Computed values

According to DFT-LDA, La4PSb2As (Cmmm) has a DOS near EF (about ±0.4 eV) of 0.183 states/eV per atom.
According to HSEsol, v_Se^× (site 1 of 3) in triclinic GeSc5Se5 (P-1, #2) (calculated in a cell of 33 atoms) has a DOS near EF (about ±0.4 eV) of 0.319 states/eV per atom.
At the BEEF-vdW level, Mo_Fe in cubic FeIr3 (Pm-3m, #221) (with 25% molybdenum) shows a DOS near EF (about ±0.4 eV) of 0.963 states/eV per atom, a spin polarization near EF of 11.37 %, a total magnetic moment per cell of 10.2 μB and a largest local spin magnetic moment μ_spin of 2.810 μB.
According to r2SCAN meta-GGA, orthorhombic Cr2Rh5Ru5 (Pmma, #51) (2/2 SL) has a DOS near EF (about ±0.4 eV) of 1.093 states/eV per atom.
At the TM level, TiW2N (P4/nmm) shows a DOS near EF (about ±0.4 eV) of 0.589 states/eV per atom.
At the DFT-LDA level, orthorhombic AgO3Ru (Pmmm, #47) shows a DOS near EF (about ±0.4 eV) of 0.622 states/eV per atom.
At the DFT-LDA level, orthorhombic AlRe2V2W (Imm2, #44) (1/1 SL) shows a DOS near EF (about ±0.4 eV) of 0.665 states/eV per atom.
According to DFT (PBEsol), LaYMgGa (P4mm) has a DOS near EF (about ±0.4 eV) of 0.810 states/eV per atom.
According to r2SCAN+SOC, trigonal NiSb2Ti3Zr3 (P31m, #157) has a DOS near EF (about ±0.4 eV) of 0.896 states/eV per atom.
According to r2SCAN+SOC, v_Al^× (site 1 of 3) in tetragonal Al4InSr2Zn3 (P-4m2, #115) (calculated in a cell of 30 atoms) has a DOS near EF (about ±0.4 eV) of 0.357 states/eV per atom.
According to HSE12s, triclinic Hf7N8Pd (P1, #1) (middle pair) (remark: doubtful: a label or description may not fit the structure that was computed) has a DOS near EF (about ±0.4 eV) of 0.183 states/eV per atom.
According to MS-B86bl, Bi_V in A15 AuV3 (site fraction 1/24) has a DOS near EF (about ±0.4 eV) of 1.240 states/eV per atom.
At the r2SCAN meta-GGA level, trigonal Mo2NbRu9 (P-3m1, #164) shows a DOS near EF (about ±0.4 eV) of 0.957 states/eV per atom, a Γ-point frequency of the computational cell's topmost phonon branch of 227.4 cm-1 and a mixing enthalpy with respect to Pm-3m NbRu3 and Pm-3m MoRu3 of -3.444 meV/atom.
At the r2SCAN meta-GGA level, In substituting for Sn (site 1 of 3) in CaNb6Sn6 (P6/mmm) (1 in 12) shows a DOS near EF (about ±0.4 eV) of 0.533 states/eV per atom.
According to r2SCAN+SOC, triclinic C4MoNb2Ta (P1, #1) (atomic ordering with Cm symmetry) (remark: doubtful: the cells may differ in a second way, such as a distortion that only some of them made, so their differences needn't come from the stated change) has a DOS near EF (about ±0.4 eV) of 0.292 states/eV per atom.
At the DFT-LDA level, Se_Te^× in monoclinic Mo2Se3Te (Pm, #6) (calculated in a cell of 24 atoms) shows a DOS near EF (about ±0.4 eV) of 0.320 states/eV per atom.
At the PBEsol+SOC level, tetragonal SiTa2 (I4/mcm, #140) shows a DOS near EF (about ±0.4 eV) of 0.530 states/eV per atom.
According to r2SCAN meta-GGA, v_C^× (site 3 of 3) in monoclinic C8HfMo4Ti3 (P2/m, #10) (calculated in a cell of 32 atoms) has a DOS near EF (about ±0.4 eV) of 0.325 states/eV per atom.
At the DFT-LDA level, orthorhombic Al6Ni3Pt2Ti (Amm2, #38) (uniaxial strain ε = +1.5% along [100]) (remark: doubtful: the average over energy may be far from the value at the Fermi level itself, and can even change the other way) shows a DOS near EF (about ±0.4 eV) of 0.474 states/eV per atom.
According to r2SCAN+SOC, monoclinic Ge5Mo3Si3V (Pm, #6) has a DOS near EF (about ±0.4 eV) of 0.256 states/eV per atom.
According to HSE06 hybrid DFT, v_Ta^× (next to 2 Mo, 6 Ta and 6 W) in monoclinic Mo2Ta5W5 (C2/m, #12) (calculated in a cell of 36 atoms) has a DOS near EF (about ±0.4 eV) of 0.525 states/eV per atom.
At the optB88-vdW level, Ge_Sb (site 1 of 3) in orthorhombic AgBa2Sb4Zn3 (C222, #21) (site fraction 1/12) (remark: doubtful) shows a DOS near EF (about ±0.4 eV) of 0.241 states/eV per atom.
At the DFT (PBEsol) level, rhombohedral In4MgSe8Sn (R3m, #160) shows a DOS near EF (about ±0.4 eV) of 0.231 states/eV per atom.
At the HISS level, trigonal Al10NbW (P312, #149) shows a DOS near EF (about ±0.4 eV) of 0.220 states/eV per atom.
At the DFT-LDA level, rhombohedral Co2Ni2RuSi10 (R3m, #160) shows a DOS near EF (about ±0.4 eV) of 0.263 states/eV per atom.
According to DFT-LDA, trigonal As2C2TaTi3 (P3m1, #156) has a DOS near EF (about ±0.4 eV) of 0.471 states/eV per atom.
According to MS0, cubic CrGa (Pm-3m, #221) (+1.6% uniaxial deformation along [111], cell otherwise fixed) has a DOS near EF (about ±0.4 eV) of 0.428 states/eV per atom and a largest local spin magnetic moment μ_spin of 3.475 μB.
According to DFT (PBEsol), Mo_Fe in tetragonal FePt2Ta (P4/mmm, #123) (site fraction 1/8) has a DOS near EF (about ±0.4 eV) of 0.624 states/eV per atom, a spin polarization near EF of -45.89 %, a total magnetic moment per cell of 9.11 μB and a largest local spin magnetic moment μ_spin of 1.806 μB.
At the DFT-LDA level, tetragonal FeNbV (P4/mmm, #123) (1/1 SL) shows a DOS near EF (about ±0.4 eV) of 1.075 states/eV per atom, a spin polarization near EF of 17.10 %, a shear modulus (VRH average) of 54.69 GPa, a Young's modulus (Voigt–Reuss–Hill average) of 151.9 GPa, a largest local spin magnetic moment μ_spin of 0.775 μB and a magnetocrystalline anisotropy energy (positive for an easy axis) of -0.001 meV/atom.
At the DFT (PBEsol) level, Ag substituting for Au (4-fold site) in Ca2PdAu3Ga4 (C222) (1 in 9) shows a DOS near EF (about ±0.4 eV) of 0.421 states/eV per atom.
According to r2SCAN meta-GGA, v_Sn^× in tetragonal CuPt9Sn2 (P4/mmm, #123) (calculated in a cell of 24 atoms) has a DOS near EF (about ±0.4 eV) of 0.809 states/eV per atom.
According to HSE06 hybrid DFT, orthorhombic GeIr (Pnma, #62) has a DOS near EF (about ±0.4 eV) of 0.380 states/eV per atom.